DFT results

With DFT (PBEsol), we obtain for Na2TlGaSe6 (space group Cm, #8) an avg. 1NN shell distance (Na site) of 3.424 Å.